DFT results

We ran r2SCAN+D3(BJ) on orthorhombic AgHS (Aem2) ((100) in-plane biaxial strain of +1.5%, no out-of-plane cell relaxation) (remark: doubtful: it relaxed to a cell whose proportions differ from the given one's by over 8%) and found that its E_strain is 1.270 meV per atom and its average in-plane stress (tensile positive) is 0.723 GPa.

We ran r²SCAN on Nb7Mo (P4/mmm) (+1.5% biaxial strain in the (110) plane, other dimensions held) (remark: doubtful) and found that its E_strain is 9.656 meV per atom.

We ran PBEsol+D3(BJ) on Ag2GeS2Te (Cmc21) (+4.5% shear strain between [010] and [001]) and found that its E_strain is 1.998 meV per atom and its stress in shear is 0.601 GPa.

When monoclinic BaGeAs₂O₈ (C2/m) ((001) in-plane biaxial strain of -3%, no out-of-plane cell relaxation) is calculated with GGA-PBEsol, the E_strain is 17.10 meV per atom and the average in-plane stress (tensile positive) is -6.967 GPa.

We ran GGA-PBEsol on WO3 (Pbcn) (-3% biaxial strain in the (001) plane) and found that its E_strain is 5.874 meV per atom and its average in-plane stress (tensile positive) is -2.005 GPa.

When Cu2CdSiSe4 (Pmn21) (+2% uniaxial strain along [100]) is calculated with PET-OMat-S (machine-learned potential), the E_strain is 1.781 meV per atom and the stress along the uniaxial loading direction (positive for tension) is 1.246 GPa.

When Ag2GaBSSe3 (P1) (+2% biaxial strain in the (001) plane, other dimensions held) is calculated with r²SCAN, the E_strain is 7.446 meV per atom and the average in-plane stress (tensile positive) is 2.716 GPa.

We ran SG4 on orthorhombic Lu₂Sc₆SbAs₇ (Imm2) (ε_[010] = -1%, uniaxial) and found that its E_strain is 1.279 meV per atom and its stress along the uniaxial loading direction (positive for tension) is -2.010 GPa.

We ran r²SCAN on blue gold (AuIn₂) ((110) in-plane biaxial strain of +3%, no out-of-plane cell relaxation) (remark: doubtful) and found that its E_strain is 16.97 meV per atom.

We ran DFT-LDA on trigonal InAl₃SbAs₃ (P3m1) (under biaxial strain of +1.5% in the (10-10) plane) and found that its E_strain is 4.345 meV per atom and its average in-plane stress (tensile positive) is 1.915 GPa.

When chalcopyrite ZnGeAs₂ (ε_[100] = -3%, uniaxial) is calculated with SevenNet-0 (machine-learned potential), the E_strain is 2.172 meV per atom and the stress along the uniaxial loading direction (positive for tension) is -0.961 GPa.

When orthorhombic RhSn (Pnma) (under biaxial strain of -1.2% in the (100) plane) is calculated with SevenNet-l3i5 (machine-learned potential) (remark: doubtful: it relaxed to a cell whose proportions differ from the given one's by over 8%), the E_strain is 1.684 meV per atom and the average in-plane stress (tensile positive) is -1.173 GPa.

When cubic K₂HfTeO₆ (Fm-3m) (ε_[001] = +2.4%, uniaxial) is calculated with r2SCAN-L, the E_strain is 7.143 meV per atom and the stress along the uniaxial loading direction (positive for tension) is 7.529 GPa.

We ran PET-OMat-S (machine-learned potential) on hexagonal Ru₉Ni (P-6m2) ((0001) in-plane biaxial strain of -3.6%, no out-of-plane cell relaxation) and found that its E_strain is 84.90 meV per atom and its average in-plane stress (tensile positive) is -31.11 GPa.

We ran GGA-PBEsol on tetragonal InGa₂P₂As (I-4m2) ((001) in-plane biaxial strain of +3.6%, no out-of-plane cell relaxation) and found that its E_strain is 26.18 meV per atom and its average in-plane stress (tensile positive) is 5.001 GPa.

When Ta7Cu6 (R-3m) (+1% biaxial strain in the (0001) plane) is calculated with PET-MAD-S 1.6 (machine-learned potential), the E_strain is 3.381 meV per atom and the average in-plane stress (tensile positive) is 3.521 GPa.

When orthorhombic MgHgZn₂Te₄ (Amm2) (under biaxial strain of -2% in the (010) plane) is calculated with GGA-PBEsol, the E_strain is 6.261 meV per atom and the average in-plane stress (tensile positive) is -1.581 GPa.

When monoclinic Cu₂ZnCdV₂O₈ (C2/m) (under biaxial strain of +1.5% in the (001) plane) is calculated with PET-OMat-S (machine-learned potential), the E_strain is 2.727 meV per atom and the average in-plane stress (tensile positive) is 2.325 GPa.

When monoclinic SrTiN₂O₈ (C2/c) (under biaxial strain of -2.4% in the (100) plane) is calculated with CHGNet 0.3.0+D3(BJ) (machine-learned potential), the E_strain is 6.032 meV per atom and the average in-plane stress (tensile positive) is -3.734 GPa.

When trigonal ordered Si₀.₅Ge₀.₅ (P-3m1) (under biaxial strain of +1.5% in the (0001) plane) is calculated with r²SCAN, the E_strain is 6.094 meV per atom and the average in-plane stress (tensile positive) is 3.082 GPa.

We ran GGA-PBEsol on MgCd4S2Se3 (Imm2) (+1.5% biaxial strain in the (001) plane) and found that its E_strain is 1.576 meV per atom and its average in-plane stress (tensile positive) is 0.634 GPa.

When cubic Rb₂AgBiBr₆ (Fm-3m) (ε_[111] = +2%, uniaxial) is calculated with PET-OMat-S (machine-learned potential), the E_strain is 0.723 meV per atom and the stress along the uniaxial loading direction (positive for tension) is 0.329 GPa.

We ran mBEEF on monoclinic Ca₂VAsO₇ (Cm) (ε_[100] = -0.5%, uniaxial) and found that its E_strain is 0.127 meV per atom and its stress along the uniaxial loading direction (positive for tension) is -0.663 GPa.

We ran PET-MAD-S 1.6 (machine-learned potential) on rhombohedral PbCdSe₂ (R-3m) (ε_[0001] = +1%, uniaxial) and found that its E_strain is 0.464 meV per atom and its stress along the uniaxial loading direction (positive for tension) is 0.573 GPa.